## Rb2PbCd2Se4 (C2/m)
DFT (PBEsol) results
θ$_D$^el: 165.3 K

## SnPbZn$_2$Rb$_4$ (Amm2, no. 38)
DFT (PBEsol) results
θ$_D$^el: 119.5 K

## La2Te2HF (P-6m2)
DFT-LDA results
θ$_D$^el: 306.6 K

## CoIr$_4$Mo$_3$ (Cmm2, no. 35)
r2SCAN meta-GGA results
θ$_D$^el: 398.4 K

## AlB$_2$P$_2$As (Imm2, no. 44)
MACE-MPA-0 (machine-learned potential) results
θ$_D$^el: 519.4 K

## Al$_4$GaBP$_6$ (Cm, no. 8)
MACE-MPA-0 (machine-learned potential) results
θ$_D$^el: 482.7 K

## SnInAgTe$_4$ (I-4, no. 82)
DFT (PBEsol) results
θ$_D$^el: 161.6 K

## Al$_5$Sr$_4$Si (Amm2, no. 38)
r2SCAN meta-GGA results
θ$_D$^el: 327.9 K

## ordered AlP$_{0.5}$Sb$_{0.5}$ (P3m1, no. 156)
r2SCAN meta-GGA results
θ$_D$^el: 379.8 K

## Pt$_3$Pd$_3$Co$_2$ (Fmmm, no. 69)
PET-OMat-S (machine-learned potential) results
θ$_D$^el: 305.8 K

## AuLa (Pm-3m, no. 221)
PET-OMat-S (machine-learned potential) results
θ$_D$^el: 160.6 K

## SrN3Cl (P21/m)
DFT (PBEsol) results
θ$_D$^el: 353.5 K

## ZnFe$_2$Mn (P4/mmm, no. 123)
SevenNet-0 (machine-learned potential) results
θ$_D$^el: 414.5 K

## CsHI2 (I4/mcm)
DFT (PBEsol) results
θ$_D$^el: 101.1 K

## GaKSe$_2$ (C2/c, no. 15)
r2SCAN meta-GGA results
θ$_D$^el: 166.7 K

## NbYN$_2$O (Pmc2$_1$, no. 26)
r2SCAN meta-GGA results
θ$_D$^el: 496.0 K

## Ca$_2$MgSbBi (Cmc2$_1$, no. 36)
r2SCAN meta-GGA results
θ$_D$^el: 229.8 K

## Ni$_7$Co (Cmmm, no. 65)
MACE-MPA-0 (machine-learned potential) results
θ$_D$^el: 505.5 K

## LaPdSn (Pnma)
DFT (PBEsol) results
θ$_D$^el: 215.6 K

## AuSr$_2$ (Pnnm, no. 58)
DFT (PBEsol) results
θ$_D$^el: 135.2 K

## Au$_3$Na$_3$H$_4$F$_2$ (Cm, no. 8)
r2SCAN meta-GGA results
θ$_D$^el: 150.8 K

## CdSr$_4$S$_5$ (I4/mmm, no. 139)
r2SCAN meta-GGA results
θ$_D$^el: 325.7 K

## SnGaO$_3$ (P-31m, no. 162)
DFT (PBEsol) results
θ$_D$^el: 390.9 K

## NbCuAl (Imma), on the lattice of ZrCuAl
HSE06 hybrid DFT results
θ$_D$^el: 430.1 K

## PdCa$_2$H$_4$ (I4/mmm, no. 139)
SOGGA11 results
θ$_D$^el: 407.8 K

## monoclinic Ca2RhGeSn (C2/m, No. 12)
DFT (PBEsol) results
θ$_D$^el: 303.4 K

## β-Mg2P2O7 (C2/m)
DFT (PBEsol) results
θ$_D$^el: 696.1 K

## MnCs$_2$F$_4$ (I4/mmm, no. 139)
DFT (PBEsol) results
θ$_D$^el: 213.7 K

## MgN6 (Fddd)
DFT (PBEsol) results
θ$_D$^el: 244.4 K

## VMgN$_2$ (R-3m, no. 166)
DFT (PBEsol) results
θ$_D$^el: 947.8 K

## Bi$_3$Sn$_2$Hg$_2$As (C2, no. 5)
PET-OMAD-S (machine-learned potential) results
θ$_D$^el: 110.9 K

## In$_4$CsI$_5$ (R-3m, no. 166)
r2SCAN meta-GGA results
θ$_D$^el: 103.0 K